DFT results

According to r²SCAN+rVV10, Bi2CaTe4 [R-3m, #166] has a specific heat cv at 298 K of 0.177 J g⁻¹ K⁻¹. According to r2SCAN, HoLiSe2 [R-3m, #166] has a specific heat cv at 298 K of 0.290 J g⁻¹ K⁻¹.